Calculated properties

Q: What does r²SCAN+rVV10 give for orthorhombic CsRbPb2F6 in Pmc21?
A: The total magnetic moment per formula unit is 0.00 μ_B.

Task: estimate the r2SCAN result for rhombohedral Ca4SiO6 in R-3c.
Answer: total magnetic moment per formula unit 0.00 μ_B

Task: estimate the PBEsol result for orthorhombic Fe3Co2Mn in Cmmm (remark: another spin order may be lower).
Answer: total magnetic moment per formula unit 12.90 μ_B

Task: estimate the HSE06 result for tetragonal Mg3Nb2O8 in I41/a.
Answer: total magnetic moment per formula unit 0.00 μ_B

Task: estimate the r²SCAN+rVV10 result for LiCrSe2 in I41/amd.
Answer: total magnetic moment per formula unit 3.0 μ_B

Q: What does r²SCAN+rVV10 give for trigonal In2BiPo2 in P-3m1?
A: The total magnetic moment per formula unit is 0.00 μ_B.

Task: estimate the GAM result for monoclinic RuMn3Ag2 in Pm (remark: another spin order may be lower).
Answer: total magnetic moment per formula unit 3.93 μ_B

Q: What does r²SCAN+rVV10 give for LiBiSeI2 in P3c1?
A: The total magnetic moment per formula unit is 0.00 μ_B.

Task: estimate the r2SCAN result for NaAlH4 in Cmc21.
Answer: total magnetic moment per formula unit 0.00 μ_B

Task: estimate the WC result for tetragonal CrFe2Ni9 in P4/mmm.
Answer: total magnetic moment per formula unit 12.00 μ_B

Task: estimate the r2SCAN result for rhombohedral Li2RuSbO6 in R-3.
Answer: total magnetic moment per formula unit 0.00 μ_B

Q: What does PBEsol+SOC give for triclinic TaVPt2Se8 in P-1 (remark: another spin order may be lower)?
A: The total magnetic moment per formula unit is 1.78 μ_B.

Q: What does r2SCAN give for orthorhombic ZrV in Cmmm (remark: doubtful; another spin order may be lower)?
A: The total magnetic moment per formula unit is 1.93 μ_B.

Task: estimate the PBEsol result for trigonal CsMnBiCl6 in P312.
Answer: total magnetic moment per formula unit 5.00 μ_B

Q: What does r²SCAN+rVV10 give for LaSb2Se in P4/nmm?
A: The total magnetic moment per formula unit is 0.00 μ_B.

Q: What does r2SCAN give for orthorhombic NiPd5Al2 in Pbam?
A: The total magnetic moment per formula unit is 1.19 μ_B.

Q: What does r²SCANh give for Tb3Fe5O12 garnet (remark: 4f moments left out)?
A: The total magnetic moment per formula unit is 5.0 μ_B.

Q: What does PBE+U give for K3Ni2Nb3O12 in P31m (remark: another spin order may be lower)?
A: The total magnetic moment per formula unit is 6.0 μ_B.

Q: What does r²SCANh give for monoclinic GaTi2TaO8 in P2/m?
A: The total magnetic moment per formula unit is 0.00 μ_B.

Q: What does r²SCAN+rVV10 give for tetragonal magnesium iodide in P42/nmc?
A: The total magnetic moment per formula unit is 0.00 μ_B.

Task: estimate the PBEsol result for cubic Ni2PbO4 in Fd-3m (remark: another spin order may be lower).
Answer: total magnetic moment per formula unit 2.03 μ_B

Task: estimate the r2SCAN result for orthorhombic Ba5Ru3O12 in Pnma.
Answer: total magnetic moment per formula unit 0.00 μ_B

Task: estimate the LDA result for tetragonal TiFe2Al5 in I4/mmm.
Answer: total magnetic moment per formula unit 3.40 μ_B

Q: What does r2SCAN give for tetragonal CaMgAl3 in I-4m2?
A: The total magnetic moment per formula unit is 0.00 μ_B.